r2SCAN shifted to the HSE06 gap run on FeGeOSe (space group P2₁2₁2₁, orthorhombic) finished: n∞ = 2.98, ε∞ = 8.90, optical constant n at 589 nm = 3.62, zero-frequency electronic birefringence Δn(0) = 0.199, Δn at 589 nm = 0.387, lowest photon energy with direct absorption coefficient α_dir ≥ 1 μm⁻¹ = 1.81 eV